First-principles data

Sn₃Ge₄Si₃ [Imm2, no. 44] | r2SCAN meta-GGA | cell volume: 507.5 Å³ | number of formula units Z: 2
Ag₄Cd₂Sn₂SOTe₆ [Cm, no. 8] | r2SCAN meta-GGA | cell volume (Z = 2): 952.8 Å³
Sc₃Te₄ [C2/m, no. 12] | r2SCAN meta-GGA | cell volume (Z = 2): 405.8 Å³
NiV3S6 [P-1] | r2SCAN meta-GGA | cell volume: 166.8 Å³ | number of atoms in the cell: 10
Cu₉In₂Ge [P4/mmm, no. 123] | DFT (PBEsol) | cell volume: 157.6 Å³ | number of atoms in the cell: 12 | volume per atom: 13.13 Å³
β-uranyl oxide | r2SCAN+D3 | cell volume (40 atoms): 608.0 Å³
Mg3RuNi2In3 [P-62m] | MACE-MPA-0 (machine-learned potential) | cell volume (Z = 1): 160.2 Å³ | volume per atom: 17.80 Å³
β-lead monoxide [Pbcm, no. 57] | rVV10 | cell volume (8 atoms): 159.8 Å³
yttrium monoaluminate [R3̄c, no. 167] | DFT (PBE) | cell volume (hexagonal axes, Z = 6): 310.8 Å³ | volume per atom: 10.36 Å³
SrPbTe₂ [R3̄m, no. 166] | MS1 | cell volume (hexagonal axes): 439.7 Å³ | number of formula units Z: 3 | volume per atom: 36.64 Å³
NiAg₂Cu₃ [P2/m, no. 10] | DFT (PBEsol) | cell volume (Z = 1): 77.76 Å³
Fe₅Pd₆Ge [Immm, no. 71] | r2SCAN meta-GGA | cell volume: 333.6 Å³ | number of atoms in the cell: 24
Rh₃Co₂Al₅ [C2/m, no. 12] | SevenNet-0 (machine-learned potential) | cell volume (Z = 2): 258.4 Å³
Ge₂SeS₃ [C2, no. 5] | DFT (PBEsol) | cell volume: 291.5 Å³ | number of atoms in the cell: 12
cubic strontium ferrate(IV) | DFT (PBE) | cell volume (Z = 1): 57.56 Å³ | volume per atom: 11.51 Å³
La₈AgAuAl₂ [I4/mmm, no. 139] | HSE06 hybrid DFT | cell volume (Z = 2): 739.5 Å³
MgZnO2 [I-42d] | r2SCAN+rVV10 | cell volume (16 atoms): 187.5 Å³
KCuUS3 [Cmcm] | r2SCAN meta-GGA | cell volume (Z = 4): 576.0 Å³
MoGeAs [Cm, no. 8] | r2SCAN meta-GGA | cell volume: 202.3 Å³ | number of atoms in the cell: 12
SnPb₄SSe₄ [I4mm, no. 107] | rev-vdW-DF2 | cell volume: 568.0 Å³ | number of formula units Z: 2
FeGa2Al4 [Cmcm] | DFT (PBE) | cell volume (Z = 4): 430.4 Å³
Hf₂AlC MAX phase | DFT-LDA | cell volume (Z = 2): 127.2 Å³ | volume per atom: 15.90 Å³
Sr₂CuO₄ [I4/mmm, no. 139] | r2SCAN+rVV10 | cell volume (Z = 2): 179.8 Å³
Ta₂Ni₄Al₃Ge₃ [I4/mmm, no. 139] | SCAN+rVV10 | cell volume: 313.9 Å³ | number of atoms in the cell: 24